{"formula": "SnAlSbO6", "sg": "P-31c", "case": "point defect V_Al", "xc": "r2SCAN with HSE06 band edges", "remark": "further charges may be stable", "double donor level (+1/+2) above Ev [eV]": 0.60, "double donor level (+1/+2) below Ec [eV]": 2.97, "donor level (0/+1) above Ev [eV]": 1.33, "donor level (0/+1) below Ec [eV]": 2.23, "acceptor level (-1/0) above Ev [eV]": 1.64, "acceptor level (-1/0) below Ec [eV]": 1.92}
{"formula": "ZrOTe", "sg": "P4/nmm", "case": "point defect Pm_Zr", "xc": "HSE06", "remark": "4f levels left out", "acceptor level (-1/0) above Ev [eV]": 0.02, "acceptor level (-1/0) below Ec [eV]": 1.27}